formula, symmetry, theory, states at Fermi level with spin-orbit coupling [per eV per atom]
Au4InSi, P-1, r²SCAN, 0.27
Sr₂ZnSn₃, Pmm2, r²SCAN, 0.39